## tetragonal LaIrCuGe2 [P4/nmm]
DFT-PBE results
volume of the unit cell (10 atoms): 190.3 Å³
volume per atom: 19.03 Å³

## trigonal VMo2 [P-3m1]
MS0 results
volume of the unit cell: 44.28 Å³
number of atoms in the cell: 3

## monoclinic Re3S4SeTe [Cm]
r2SCAN+D3(BJ) results
unit cell volume: 348.1 Å³
number of atoms in the cell: 18
volume per atom: 19.34 Å³

## FeCoP [Pnma]
PET-OMat-S (machine-learned potential) results
unit cell volume: 131.3 Å³
number of formula units Z: 4

## monoclinic HfZr4In [P2/m]
DFT-HSE06 results
cell volume V (6 atoms): 136.0 Å³

## monoclinic ordered CuTe0.2S0.8 [Pc]
DFT-r2SCAN results
cell volume (40 atoms): 734.4 Å³
volume per atom: 18.36 Å³

## monoclinic Ti2Mo6Al [C2/m]
EAM (force field) results
volume of the conventional unit cell: 293.8 Å³
number of formula units Z: 2

## cubic ZrWMn4 [F-43m]
MS2 results
unit cell volume: 308.0 Å³
number of atoms in the cell: 24